{"formula": "zirconium vanadium palladium nitride (Zr2VPdN)", "sg": "P4/mmm", "xc": "r²SCAN", "resistivity times mean free path along worst axis [×10⁻¹⁶ Ω m²]": 44.4}
{"formula": "Ta3GeC", "sg": "Cmcm", "xc": "r²SCAN", "unscreened plasma energy of free electrons [eV]": 3.69, "least unscreened plasma energy over polarisations [eV]": 2.91, "lowest plasmon [eV]": 21.40, "plasmonic quality −ε1/ε2 at 633 nm": 0.08, "sunlight absorbed by an opaque piece [%]": 43, "daylight through a 10 nm film [%]": 23}
{"formula": "Ge2Te3", "sg": "P-31m", "case": "+1% strain applied along the [0001] axis", "xc": "LDA", "density of states within about 0.2 eV of the Fermi level [states/eV per atom]": 0.416}
{"formula": "Cu3Ag3Zn2", "sg": "Amm2", "xc": "r²SCAN", "electrons per atom (filled shells, Cu 3d)": 9.8, "band centre from the Fermi level (filled shells, Cu 3d) [eV]": -2.82, "electrons per atom (filled shells, Ag 4d)": 9.9, "band centre from the Fermi level (filled shells, Ag 4d) [eV]": -5.37, "electrons per atom (filled shells, Zn 3d)": 10, "band centre from the Fermi level (filled shells, Zn 3d) [eV]": -7.68}
{"formula": "(110) Cr4GeTe8 surface", "sg": "F-43m", "case": "outermost layer CrTe2, subsurface Cr2GeTe4", "xc": "r2SCAN+rVV10", "tensile surface stress averaged over directions [N/m]": -0.2}
{"formula": "MoSe2(0001) covered by Bi2GeTe4(0001)", "xc": "r2SCAN+rVV10", "work of separation [J/m²]": 0.27, "shortest distance across [Å]": 3.68, "interface dipole [eV]": -0.03}
{"formula": "Tb12Re5C15", "sg": "P-62m", "xc": "r²SCAN", "reflectance (450 nm) [%]": 42, "reflectance (550 nm) [%]": 42, "reflectance (633 nm) [%]": 42, "reflectance (650 nm) [%]": 41}
{"formula": "BaMg2Bi2 intermetallic", "sg": "P-3m1", "case": "Ba-site vacancy, under the most favorable growth conditions for the defect", "xc": "r2SCAN+rVV10 with HSE06 band edges", "formation energy with Fermi level in mid gap [eV]": 0.69}
{"formula": "Ag2In2Se3S", "sg": "C2", "case": "H at an interstitial site", "xc": "a hydrogen-like model (on r2SCAN+rVV10's band mass)", "remark": "a hydrogen-like estimate", "defect's deepest level, from the nearer band edge [eV]": 0.01, "defect's donor level, below the conduction-band bottom [eV]": 0.01}
{"formula": "Hf2MoAg intermetallic", "sg": "Fm-3m", "xc": "GGA-PBEsol", "elastic constant C44 [GPa]": 70.41, "Poisson's ratio (Hill average)": 0.338, "longitudinal speed of sound in a polycrystal [km/s]": 4.292, "transverse speed of sound in a polycrystal [km/s]": 2.123, "elastic Debye temperature [K]": 269.9}
{"formula": "Ca2AuSb", "sg": "Amm2", "xc": "HSE06", "calculated band gap with spin-orbit coupling [eV]": 0.00}
{"formula": "ZnVSF5", "sg": "P-1", "xc": "r2SCAN+U", "elastic constant (C24) [GPa]": -0.8, "elastic constant (C25) [GPa]": -4.4, "elastic constant (C26) [GPa]": 12.5, "elastic constant (C34) [GPa]": -6.5, "elastic constant (C35) [GPa]": -11.5, "elastic constant (C36) [GPa]": 0.4}
{"formula": "C4H6N4O3S2", "sg": "P-1", "xc": "r2SCAN+rVV10", "electrons per atom (filled shells, N 2p)": 3.7, "band centre from the valence band top (filled shells, N 2p) [eV]": -4.54, "electrons per atom (filled shells, S 3p)": 2.7, "band centre from the valence band top (filled shells, S 3p) [eV]": -4.62}
{"formula": "Ba2RhCu intermetallic", "sg": "R3m", "xc": "r2SCAN+rVV10", "plasma frequency [eV]": 2.06, "rms Fermi velocity [×10⁵ m/s]": 4.30, "resistivity times mean free path [×10⁻¹⁶ Ω m²]": 52.0, "lowest plasma frequency [eV]": 1.81, "highest plasma frequency [eV]": 2.50, "resistivity times mean free path along best axis [×10⁻¹⁶ Ω m²]": 36.6}
{"formula": "La7Mg", "sg": "Fm-3m", "xc": "r²SCAN", "mean Bader basin volume (La) [Å³]": 35.5, "mean Bader basin volume (Mg) [Å³]": 31.3}
{"formula": "DyMoO4F", "sg": "P2_1/c", "xc": "r²SCAN", "vibrational free energy (50 K) [meV/atom]": 67, "vibrational free energy (100 K) [meV/atom]": 65, "vibrational free energy (200 K) [meV/atom]": 53, "vibrational free energy (298 K) [meV/atom]": 35, "vibrational free energy (600 K) [meV/atom]": -59, "vibrational free energy (1000 K) [meV/atom]": -238}
{"formula": "Sc4SbPSe2", "sg": "P2/m", "case": "121Sb Mössbauer resonance", "xc": "r²SCAN", "isomer shift against InSb (Sb) [mm/s]": 1.48, "quadrupole coupling (Sb) [mm/s]": -0.64, "field gradient Vzz (Sb) [×10²¹ V/m²]": 1.46, "field gradient's asymmetry (Sb)": 0.77}
{"formula": "Ir3Cu intermetallic", "sg": "R-3m", "xc": "r²SCAN", "elastic constant (C11) [GPa]": 613, "elastic constant (C12) [GPa]": 191, "elastic constant (C13) [GPa]": 167, "elastic constant (C33) [GPa]": 539, "elastic constant (C44) [GPa]": 126, "elastic constant (C14) [GPa]": 35.0}
{"formula": "ScNiB2", "sg": "Pnma", "xc": "r²SCAN", "interband ε2 (0.5 eV)": 40, "interband ε2 (0.75 eV)": 52, "interband ε2 (1 eV)": 44, "interband ε2 (1.25 eV)": 41, "interband ε2 (1.5 eV)": 31, "interband ε2 (2 eV)": 18}
{"formula": "ThSe2Cl2", "sg": "C2/m", "xc": "r2SCAN+rVV10 shifted to the HSE06 gap", "refractive index at long wavelengths": 2.22, "electronic permittivity": 4.95, "refractive index at 589 nm": 2.36, "birefringence at long wavelengths": 0.323, "birefringence at 589 nm": 0.450, "onset of direct absorption at 1 per μm [eV]": 2.51}
{"formula": "RbK2GdV2O8", "sg": "P-3m1", "xc": "r2SCAN+U", "calculated least direct gap [eV]": 3.87}
{"formula": "amorphous CoTaSiB (atomic ratio Co:Ta:Si:B = 55:10:19:16)", "xc": "r²SCAN", "remark": "a learned potential made the glass", "density [g/cm³]": 8.942, "formation energy [eV/atom]": -0.165}
{"formula": "Co4Ni5", "sg": "I4/mmm", "xc": "r²SCAN", "nearest neighbours (Co–Co) [Å]": 2.42, "nearest neighbours (Ni–Ni) [Å]": 2.45}
{"formula": "potassium yttrium uranium telluride (K3Y2UTe6)", "sg": "C2/m", "xc": "r2SCAN+rVV10", "mean electron mass [m_e]": 0.47}